LDA run on AgAlSiTeSe3 in P1 finished: ΔE_mix vs. I-4 AgAlSiTe4 and I-4 AgAlSiSe4 = 9.554 meV atom⁻¹